DFT results

formula; space group; method; result
TaLi3O4; Pmn2_1; r2SCAN; unit-cell volume (Z = 2) 179.7 Å³
ScY3O6; R-3; r2SCAN; "unit-cell volume (hexagonal axes) 846.0 Å³; number of atoms in the cell 60; volume per atom 14.10 Å³"
Hf2LiN3; P-3m1; HSE06; "unit-cell volume 68.36 Å³; number of atoms in the cell 6"
ZnBa2TeO6; Fm-3m; PBEsol; unit-cell volume (Z = 4) 539.8 Å³
BiPb2ScS6; Fm-3m; PET-MAD-S 1.6 (machine-learned potential); "unit-cell volume 1026 Å³; number of formula units Z 4"
TaNaKr2Cl6; Fm-3m; r2SCAN+rVV10; unit-cell volume (40 atoms) 1124 Å³
AlIn3NP3; Cm; PBEsol; "unit-cell volume 335.3 Å³; number of formula units Z 2"
RhCu4Zn5; P4/mmm; r2SCAN; "unit-cell volume 126.2 Å³; number of formula units Z 1"
ordered Ba1.875Sr0.125SnTe3; P1; HSEsol; unit-cell volume (48 atoms) 1875 Å³
BiIn3S2SeTe3; Imm2; PBEsol; unit-cell volume (Z = 2) 531.5 Å³
PdRh; P3m1; MACE-MPA-0 (machine-learned potential); unit-cell volume (Z = 2) 59.13 Å³
Cu3Nb2; I4/mmm; r2SCAN; unit-cell volume (10 atoms) 143.0 Å³
alpha-BeCl2; -; PBE0; "unit-cell volume 350.3 Å³; number of formula units Z 4; volume per atom 29.19 Å³"
AlAgCo2; P3m1; PET-OMat-S (machine-learned potential); "unit-cell volume 54.53 Å³; number of formula units Z 1"
GaVC2; P3m1; PET-OMat-S (machine-learned potential); unit-cell volume (12 atoms) 146.6 Å³
ordered Cs2S0.5Se0.5; R-3m; PET-OMAD-S (machine-learned potential); unit-cell volume (hexagonal axes, 18 atoms) 808.1 Å³